{"formula": "rhombohedral Pd3NiSn2Sb6", "sg": "R-3, No. 148", "xc": "r2SCAN", "N(E) within ~0.4 eV of E_F [states/eV per atom]": 0.406}